Calculated properties

With PBEsol with the coupling to phonons, we obtain for LaMgZn (space group P-62m) a Sommerfeld coefficient γ of 9.62 mJ/(mol K²).

With PBEsol with the coupling to phonons, we obtain for KMg₂Hg₂ (space group I4/mmm, tetragonal) a Sommerfeld coefficient γ of 8.72 mJ/(mol K²).

With PBEsol with the coupling to phonons, we obtain for ε-NiIn a Sommerfeld coefficient γ of 2.38 mJ/(mol K²).

With PBEsol with the coupling to phonons, we obtain for Sc₂Rh₄PbBi (space group P4/mmm, tetragonal) a Sommerfeld coefficient γ of 9.70 mJ/(mol K²).

Calculations on RaPt (space group P6₃/mmc, hexagonal) with PBEsol with the coupling to phonons yield a Sommerfeld coefficient γ of 1.03 mJ/(mol K²).

With PBEsol with the coupling to phonons, we obtain for NaSrHg2Sn2 (space group P-6m2) a Sommerfeld coefficient γ of 9.95 mJ/(mol K²).

Calculations on Hf₄PdAl (space group I422, tetragonal) with PBEsol with the coupling to phonons yield a Sommerfeld coefficient γ of 33.31 mJ/(mol K²).

Calculations on Ti2CP (space group P63/mmc) with PBEsol with the coupling to phonons yield a Sommerfeld coefficient γ of 10.88 mJ/(mol K²).